Calculated properties

## AlRhH₆ [R-3m]
PET-OMat-S (machine-learned potential) results
min. optical phonon freq. at Γ (imag. as negative): -1008 cm^-1

## Ge₂Ta₂O₈(SO₄) [Cc]
r2SCAN results
frequency of the strongest IR mode: 790 cm^-1
intensity of the strongest infrared line: 2473 km/mol
total IR intensity: 20150 km/mol
highest polar LO phonon frequency: 1248 cm^-1

## Cs₂RbYCl₆ [Pmmn]
r2SCAN+rVV10 results
valence-band separation Ev1 − Ev2: 0.00 eV

## Mn3S4 [Fd-3m]
r2SCAN results
number of electrons in occupied 3d states per Mn atom: 5.2
centre of gravity of the occupied Mn 3d states with respect to the Fermi energy: -3.43 eV
number of electrons in occupied 3p states per S atom: 4.9
centre of gravity of the occupied S 3p states with respect to the Fermi energy: -3.59 eV

## Na₁₀EuSn₁₂ [I-43m]
r2SCAN and PBEsol+U results
largest thickness-shear coupling k²: 0.9 %
maximum e31,f of a clamped film: 0.16 C/m²
highest piezoelectric harvester figure of merit: 0.14 GPa

## CdMnSe2 [Cm], +1.6% biaxial strain in the (001) plane, other dimensions held
mBJ results
magnetic moment per atom: 0.00 μB per atom

## CoTeSe₂ [P2₁/m]
r2SCAN+rVV10 results
product of resistivity and electron mean free path along the least favourable axis: 70.8 ×10⁻¹⁶ Ω m²

## zinc-blende GeSi [F-43m], wavelength: 365
HSE06 with independent particles results
electronic dielectric constant ε∞ (HSE06, IPA): 11.04

## scheelite-type NaTcO₄, at 300 K
r2SCAN results
lattice thermal conductivity along the a axis: 0.93 W/m·K
κL,b: 0.93 W/m·K
κL along c: 0.82 W/m·K

## Na2SrGdF8 [I-4m2]
r2SCAN results
bare plasma frequency ωpl: 1.07 eV
Fermi-surface rms average of vF: 0.99 ×10⁵ m/s
λ × ρ0: 46.9 ×10⁻¹⁶ Ω m²
lowest Drude plasma frequency: 0.56 eV
maximum plasma frequency: 1.24 eV
ρλ product along the best axis: 35.7 ×10⁻¹⁶ Ω m²

## LaAlO₃ [Cmcm]
r2SCAN results
highest polar LO phonon frequency: 904 cm^-1

## C₈H₆N₆NiZn [C2/c]
r2SCAN+rVV10 shifted to the HSE06 gap results
zero-frequency electronic refractive index: 1.63
electronic part of the relative permittivity (εel): 2.65
n at 589 nm: 1.65
long-wavelength Δn: 0.176
optical anisotropy Δn (589 nm): 0.184
Abbe's number: 42

## ordered Hf₀.₅Zr₀.₅O₂ [P-4m2], vacancy-mediated O self-diffusion, ion charge: -2, path: the easiest
HSE06 on a learned potential's paths results
E_mig: 0.19 eV

## Ag2CO3 [C2/c]
r2SCAN results
silver electric field gradient (Vzz): 8.55 ×10²¹ V/m²
(Vxx − Vyy)/Vzz at the Ag site: 0.64
carbon electric field gradient (Vzz): 2.65 ×10²¹ V/m²
(Vxx − Vyy)/Vzz at the C site: 0.02

## C₁₂H₁₅NO [P2₁]
r2SCAN+rVV10 results
oxygen electric field gradient (Vzz): -16.7 ×10²¹ V/m²
(Vxx − Vyy)/Vzz at the O site: 0.29
absolute value of the nuclear quadrupole coupling constant of oxygen: 10.3 MHz
highest nuclear quadrupole resonance frequency of oxygen: 3.06 MHz
nitrogen electric field gradient (Vzz): -7.97 ×10²¹ V/m²
(Vxx − Vyy)/Vzz at the N site: 0.06

## ScAg2 [I4/mmm], (001) surface, ending in Ag over Sc
r2SCAN results
isotropic surface stress f (tensile positive): 1.5 N/m

## AgIrO₄ [P-1]
r2SCAN results
volume per atom: 12.2 Å^3/atom

## La2Ag2O2SeS [P4mm]
r2SCAN results
highest polar LO phonon frequency: 531 cm^-1

## TiWMoCo [Imm2]
r2SCAN results
Voigt-Reuss-Hill Poisson ratio ν_VRH: 0.325
longitudinal acoustic velocity (polycrystalline average): 5.506 km s⁻¹
transverse sound velocity vt of the polycrystalline aggregate: 2.803 km s⁻¹
Debye temperature (elastic): 381.2 K

## 2H-WTe₂ [P6₃/mmc], -0.8% uniaxial strain along [0001]
DD-RSH-CAM results
theoretical VBM–CBM gap: 1.21 eV
expt.: WTe2 (1T', 6-layer polytype): band gap 0.06 eV (quantum spin Hall monolayer on bilayer graphene/6H-SiC, ARPES)

## L12 TiRh₃
revPBE results
formation energy from the elements: -0.62 eV atom⁻¹

## ZnMn₂SnO₆ [R3]
r2SCAN+U results
n-type DOS effective mass: 2.6 m_0
300 K effective density of conduction-band states NC: 1.1e+20 cm⁻³
separation between the lowest conduction band and the next one of the same spin: 0.37 eV
energy separation to the opposite-spin conduction band minimum: 1.26 eV
hole effective mass mh*: 1.4 m_0
mh* (DOS): 2.3 m_0

## SrPdIn₂(100) surface [Cmcm], SrPdIn₂ termination above SrPdIn₂
r2SCAN results
isotropic surface stress f (tensile positive): 0.9 N/m

## Mg₂GaSn₃ [P4/mmm]
r2SCAN results
absolute value of the nuclear quadrupole coupling constant of gallium: 7.39 MHz
highest nuclear quadrupole resonance frequency of gallium: 3.70 MHz